## hexagonal Sn2AlSc6 [P-62m]
DFT-r2SCAN results
width of the hyperbolic frequency range: 0.00 eV
average interband dielectric loss factor ε″ over the 800–2500 nm band: 20

## rhombohedral tetratin triphosphide [R-3m]
DFT-r2SCAN results
volume-normalised absorption cross-section of a small spherical particle in water over 400–700 nm: 7.4 μm²/μm³
volume-normalised absorption cross-section of a small spherical particle in water over 700–1350 nm: 2.2 μm²/μm³

## cubic AuMoZr2 [Fm-3m]
EAM (force field) results
lowest ω_opt(Γ) (< 0 if imaginary): 104.8 cm⁻¹

## orthorhombic Nb2MgS4 [Pnnm]
DFT-r2SCAN results
energy separation between the two highest valence bands: 0.73 eV

## monoclinic Rb4As2O7 [C2]
r2SCAN shifted to the HSE06 gap results
zero-frequency electronic refractive index: 1.62
optical dielectric constant: 2.62
n at 589 nm: 1.64
optical birefringence (λ → ∞): 0.023
refractive-index anisotropy at 589 nm: 0.023
Abbe number (νd): 54

## a-ZrO2 with a largely disordered Au3Al overlayer, interfacial oxygen 4.5 nm⁻²
DFT-r2SCAN results
remark: a learned potential made the glass
vacuum work function of the separated metal slab: 5.811 eV

## tetragonal Ir3V2Mg [P4/mmm]
DFT-r2SCAN results
DOS at the Fermi level: 0.56 per eV per atom

## CaMgAl3 [I-4m2], (112) surface
DFT-r2SCAN results
E_vac − EF: 4.0 eV

## CaPt2O4 [P42/mmc], (100) surface, ending in half a plane of Ca over PtO4
DFT-r2SCAN results
isotropic part of the surface stress tensor (positive for tension): -0.3 N/m

## monoclinic Zn5Ni2Sr5 [C2/m]
DFT-r2SCAN results
zz component of the Ni electric-field-gradient tensor in its principal axis system: 1.47 ×10²¹ V/m²
electric field gradient asymmetry η at the nickel nucleus: 0.09
unsigned quadrupole coupling constant (QCC) of Ni: 5.77 MHz
frequency of the uppermost Ni NQR line: 2.89 MHz

## trigonal Y4P6Se18 [P321]
DFT-HSE06 results
theoretical Eg^SOC: 2.25 eV
density ρ: 3.57 g/cm³
signed distance to the hull of all other phases (positive above): 23 meV per atom

## orthorhombic Hg2GeO4 [Fddd]
DFT-r2SCAN results
Frohlich constant for electrons: 1.66
electron polaron binding energy: 67 meV
electron polaron mass: 0.57 m_e
average energy of the polar longitudinal-optic modes: 40 meV

## Pd9PtZn2 [P4/mmm]
DFT-r2SCAN results
shortest Pd–Pd distance: 2.73 Å
NN Pd–Zn separation: 2.73 Å
NN Pd–Pt separation: 2.74 Å

## monoclinic NaC6O2Br4 [P21/c]
r2SCAN+rVV10 results
r.m.s. amplitude of vibration of sodium parallel to the a axis at 298 K: 0.128 Å
b-axis RMS displacement of Na at 298 K: 0.142 Å
u_rms of Na along c at 298 K: 0.231 Å
r.m.s. amplitude of vibration of carbon parallel to the a axis at 298 K: 0.111 Å
b-axis RMS displacement of C at 298 K: 0.142 Å
u_rms of C along c at 298 K: 0.131 Å

## HfIr2Pt [P4/mmm]
DFT-r2SCAN results
electric field gradient asymmetry η at the hafnium nucleus: 0.00

## amorphous Si–Li–Sr–O (21.1 at.% Si, 10.5 at.% Li, 10.5 at.% Sr and 57.9 at.% O)
r2SCAN+rVV10 results
remark: a learned potential made the glass
density ρ: 3.11 g/cm³

## Be2CuInTe4 [I-42m]
DFT (LDA) results
bulk modulus: 60 GPa

## AlB2-type lutetium diboride [P6/mmm]
DFT-r2SCAN results
unsigned quadrupole coupling constant (QCC) of B: 0.346 MHz
frequency of the uppermost B NQR line: 0.173 MHz

## orthorhombic ZrHf2N [Cmmm]
DFT-r2SCAN results
lowest ω_opt(Γ) (< 0 if imaginary): 119.9 cm⁻¹

## monoclinic Ge4S5Se3 [Pm], on the lattice of Pt4S5Se3
r2SCAN+D3(BJ) results
remark: without LO-TO splitting
highest Γ-point phonon frequency: 355 cm⁻¹

## monoclinic Cs2GeB4S9 [C2]
r2SCAN+rVV10 results
density-of-states mass of conduction electrons: 1.4 m_e
effective DOS Nc (T = 300 K): 4.2e+19 per cm³
CB1–CB2 separation: 0.36 eV
mh*: 2.5 m_e
valence-band density-of-states effective mass: 2.4 m_e
valence band effective density of states Nv at 300 K: 9.1e+19 per cm³

## orthorhombic PtNa2S2 [Cmc21]
HSE06+D3 results
cell volume per atom: 19 Å^3/atom

## Cu2CdSiS4 [Pmn21], Ni on Cu's site, in the growth that favours it most
r2SCAN with HSE06 band edges results
defect formation energy at mid-gap: 0.56 eV

## rhombohedral Mo2VHf2 [R-3m]
PET-OMAD-S (machine-learned potential) results
cell volume per atom: 17 Å^3/atom

## BaAu3Cd2 [Cmcm]
DFT-r2SCAN results
formation energy: -0.5 eV atom⁻¹

## tetragonal In4Pd5Hf [P4/mmm]
DFT-r2SCAN results
theoretical band gap Eg: 0.0 eV

## monoclinic C3H2K2O5 [P21/c]
r2SCAN+rVV10 results
NN H–O separation: 0.98 Å
NN H–C separation: 1.10 Å
NN C–O separation: 1.25 Å
NN K–O separation: 2.64 Å

## orthorhombic CuTi4O2 [Cmcm]
DFT-r2SCAN results
DOS at the Fermi level: 0.55 per eV per atom

## trigonal PdCu2Te6 [P-31m]
r2SCAN+rVV10 results
real permittivity ε′ at 633 nm: -25
ε2 at 633 nm: 15

## Pd5Zn2In [I4/mmm]
DFT-r2SCAN results
Pd 4d partial density of states at the Fermi level per eV per Pd atom: 0.20
Zn 3d partial density of states at the Fermi level per eV per Zn atom: 0.009
In 5s partial density of states at the Fermi level per eV per In atom: 0.056
In 5p partial density of states at the Fermi level per eV per In atom: 0.39

## orthorhombic In4Pd2YSr [Amm2]
DFT-r2SCAN results
ρλ along the worst axis: 19.6 ×10⁻¹⁶ Ω m²

## tetragonal Mn2Sr4NCl9 [P-421m]
r2SCAN+U+rVV10 results
site magnetic moment (max.): 3.75 μB
magnetic polarization J: 0.00 T